At the r²SCAN+rVV10 level, Cs₂HgO₂(001) (I4/mmm) on MgF₂(100) (P4₂/mnm) shows a work of interfacial separation of 0.15 J/m2, a minimum distance across the interface d_min of 3.31 Å and an interfacial dipole of -0.21 eV.

At the PBEsol+U level, tetragonal LaMg₆In₂ [P4/mmm] shows a near-Fermi-level density of states (DOS, window half-width ≈ 0.2 eV) of 0.416 states/eV per atom.

At the r²SCAN level, Ti2MnB2 [P4/mbm] shows an average interband ε₂ between 800 and 2500 nm of 30.

At the r²SCAN level, orthorhombic PuGa [Immm] shows a saturation magnetisation μ_0M_s of 1.44 T and a Fermi-level spin polarization of 70 %.

According to r²SCAN, tetragonal VNi₉In₂ [P4/mmm] has a density of states at the Fermi level of 0.55 per eV per atom.

According to r²SCAN, monoclinic PbBeGeO₄ [Cm] has an elastic shear modulus of 30 GPa and a Young's modulus (Y) of 81 GPa.

At the r²SCAN level, hexagonal TaRuBe [P-62m] shows an ε_1 at 633 nm of 20 and an imaginary permittivity ε″ at 633 nm of 31.

According to r²SCAN+rVV10, tetragonal Hg₂PoF₅ [P4₁2₁2] has a total magnetic moment per atom of 0.00 Bohr magnetons per atom.